PBEsol gives As2 Ge1 Mg1 (Pna2₁, #33) a unit cell volume of 395.6 Å³ and a number of atoms in the cell of 16.
PBE gives Ni1 Sn4 Tm2 (Cmcm, #63) a unit cell volume (28 atoms) of 652.1 Å³.
r²SCAN predicts that Bi1 O32 Pb1 Sc5 Ti11 (Cm, #8) has a unit cell volume (100 atoms) of 1262 Å³ and a volume per atom of 12.62 Å³.
PET-OMat-S (machine-learned potential) predicts that La2 Se3 (R-3c, #167) has a unit cell volume (hexagonal axes, 30 atoms) of 1015 Å³.
PET-OMAD-S (machine-learned potential) gives Al1 As6 Ga3 In2 (P1, #1) a unit cell volume (12 atoms) of 293.7 Å³.
r²SCAN predicts that Cd2 Cu2 O5 (P4₂/m, #84) has a unit cell volume of 210.8 Å³, a number of atoms in the cell of 18 and a volume per atom of 11.71 Å³.
r²SCAN gives Ga1 Na1 S2 (P-3m1, #164) a unit cell volume (Z = 1) of 73.88 Å³.
PBE gives K1 Li2 Na1 Se2 (P4mm, #99) a unit cell volume of 137.4 Å³ and a number of formula units Z of 1.
LAK gives Ba1 Ca1 O6 Zr2 (P4/mmm, #123) a unit cell volume of 147.0 Å³ and a number of formula units Z of 1.
LDA predicts that Ca3In3S3ICl2 (Cm) has a unit cell volume (24 atoms) of 648.8 Å³ and a volume per atom of 27.04 Å³.
r²SCAN predicts that Al2 Mg1 Mn1 O6 (R3, #146) has a unit cell volume (hexagonal axes) of 269.4 Å³ and a number of formula units Z of 3.
SOGGA gives Al1 C2 Mg1 V4 (P-6m2, #187) a unit cell volume of 98.34 Å³ and a number of formula units Z of 1.
HSEsol gives orthorhombic Ca₂Ge a unit cell volume (12 atoms) of 327.8 Å³.
PBE gives Mn2 Pd1 Rh1 (P4/mmm, #123) (remark: not the ground state) a unit cell volume (4 atoms) of 58.63 Å³ and a volume per atom of 14.66 Å³.
GFN1-xTB (tight binding) gives Ag5 Cl3 I2 (Immm, #71) a unit cell volume of 492.4 Å³ and a number of formula units Z of 2.
r²SCAN gives Cl2 Co1 O2 Sr2 (I4/mmm, #139) a unit cell volume of 248.9 Å³ and a number of atoms in the cell of 14.